First-principles data

Hg4Te3Se (No. 31)
functional: r²SCAN+rVV10
Hg 5d projected DOS at the Fermi level (states/eV per Hg atom): 0.001
Te 5s projected DOS at the Fermi level (states/eV per Te atom): 0.00
Te 5p projected DOS at the Fermi level (states/eV per Te atom): 0.009
Se 4p projected DOS at the Fermi level (states/eV per Se atom): 0.007

Zr2CoZn (No. 123)
functional: r²SCAN+SOC
orbital contribution to the Co magnetic moment with spins oriented along the c axis: 0.052 μB
μ_orb of Co (spins ∥ a): 0.055 μB

Sc5Co4Pt (No. 123)
functional: DFT (r2SCAN)
remark: without LO-TO splitting
ω_max(Γ): 307 1/cm

SrEuCu2Se2F2 (P4mm)
functional: hybrid DFT (HSE06)
calculated band gap: 2.16 eV

HfNbAl2 (No. 123)
functional: DFT (r2SCAN)
formation energy per atom: -0.38 eV per atom

K3SmAs2S8 (No. 15)
functional: r²SCAN+rVV10
formation energy per atom: -1.09 eV per atom

Fe(SeO3)2 (No. 14)
functional: r²SCAN+U
T_Curie: 57 K
mean-field ordering temperature: 82 K
Curie–Weiss θ: 82 K
magnon bandwidth W: 23 meV
spin-wave stiffness constant D: 45 meV Å²
exchange stiffness A: 0.54 pJ/m

NbNiP (No. 62), dilute limit of Al doping
functional: DFT (r2SCAN)
remark: it replaces P; with a chemical potential of -1.51 eV for the replaced atom
solution energy relative to the elemental solute: -0.25 eV

PrNiSb (F-43m)
functional: DFT (r2SCAN)
remark: 4f moments left out
magnetic moment: 0.00 μB per atom

C10H20N2O6 (No. 14)
functional: r²SCAN+rVV10
hole effective mass along [010]: 48 m_e

EuMg2Sb2 (No. 164)
functional: PBEsol+U
frequency of the strongest IR mode: 219 1/cm
integrated IR intensity (strongest peak): 806 km/mol
total infrared absorption intensity: 1410 km/mol
highest longitudinal-optic (LO) polar mode frequency: 253 1/cm

MgAg2Ge (No. 123)
functional: DFT (r2SCAN)
atomic volume: 17.6 Å³ per atom

BiBO3 (No. 9)
functional: DFT (r2SCAN)
calculated band gap: 3.84 eV

wurtzite CdS (P63mc)
functional: hybrid DFT (HSE06)
calculated direct gap E_g,dir: 2.216 eV
experiment: band gap = 2.4 eV (295 K)

Cs2RbAsF6 (No. 225)
functional: DFT (LDA)
remark: doubtful: it includes the strain energy of another functional's geometry
formation energy per atom: -2.72 eV per atom

VMnRuGa (No. 216)
functional: DFT (r2SCAN)
imaginary part of the interband dielectric function at 0.5 eV: 81
imaginary part of the interband dielectric function at 0.75 eV: 60
imaginary part of the interband dielectric function at 1 eV: 37
imaginary part of the interband dielectric function at 1.25 eV: 23
imaginary part of the interband dielectric function at 1.5 eV: 25
imaginary part of the interband dielectric function at 2 eV: 32